Computed values

TiW3 (#71) by r2SCAN meta-GGA => real part of the dielectric function at 633 nm -2.0, Im(ε) at 633 nm 26
P63mc ZnO(10-10)/Pmc21 AlInN2(010) [wurtzite (10-10)] heterojunction by r²SCAN+rVV10 with HSE06 band edges => valence band offset ΔEv (positive if lower in AlInN2) -0.613 eV, conduction band offset ΔEc (positive if lower in AlInN2) -0.607 eV
crystalline PtRu on amorphous Al2O3 by r2SCAN meta-GGA (remark: a learned potential made the glass; this method failed its lab check) => WF_eff 5.310 eV
CaLa2PdPt2Sn3 (#38) by r2SCAN meta-GGA => E_f -1.0 eV/atom
LaLuK2F8 (#123) by HSE06 hybrid DFT => computed Eg 8.5 eV
CeCr3(BO3)4 (R32) by HSE06 hybrid DFT => computed min. direct gap 3.54 eV
MnRhGeO6 (P42nm) by r²SCAN+U => Curie temp. 145 K, MFA critical temperature Tc 233 K, Weiss temperature -145 K, total magnon bandwidth W_mag 138 meV, spin stiffness D 239 meV Å², magnetic exchange stiffness (Aex) 2.2 pJ/m
SrB6 (Pm-3m) by r²SCAN+D3 => unit cell dimension a 4.174 Å [measured: a = 4.198 Å (CaB6 type, 300 K, X-ray diffraction)]
IrGa5 (#140) by r2SCAN meta-GGA => CIELAB lightness L* 78, CIELAB red-green coordinate a* -2, CIELAB b* (+ yellow, − blue) -5, C* (CIELAB color) 5
Nb2MoSi6 (#21) by r2SCAN meta-GGA => Debye temperature from elastic constants 701.3 K
Sr3Ca5Ni2S12 (#155), -2.4% biaxial strain in the (11-20) plane by r²SCANh => computed smallest direct gap 0.907 eV
LiCoPO4 (C2/c) by r²SCAN+U => rms displacement u_rms of P along [100] at T = 298 K 0.062 Å, rms vibrational amplitude of P in the b direction at 298 K 0.060 Å, r.m.s. amplitude of thermal vibration of P along the c-axis at T = 298 K 0.066 Å, rms displacement u_rms of O along [100] at T = 298 K 0.085 Å, rms vibrational amplitude of O in the b direction at 298 K 0.079 Å, r.m.s. amplitude of thermal vibration of O along the c-axis at T = 298 K 0.079 Å
Ag2AsPS4 (#1) by r²SCAN+rVV10 => G 10.6 GPa, Young's modulus of elasticity 27.8 GPa, Poisson's ratio 0.31, volumetric mass density 4.10 g/cm3, B 20.1 GPa, universal elastic anisotropy (AU) 6.6
Tl2VBr6 (#12) by r²SCAN+U+rVV10 => electron density-of-states effective mass 0.92 m_e, effective conduction band density of states (300 K) 2.2e+19 cm^-3, energy distance to the next-lowest conduction band with the same spin orientation 0.08 eV, E_CBM(opposite spin) − E_CBM 1.00 eV, hole effective mass mh* 4.5 m_e, mdh* 5.1 m_e
Sr2PtTiO6 (#87) by r2SCAN meta-GGA (remark: has imaginary modes) => maximum polar LO phonon wavenumber 767 cm-1
Hg2TeSe (#31) by r²SCAN+D3(BJ) => computed Eg 0.3 eV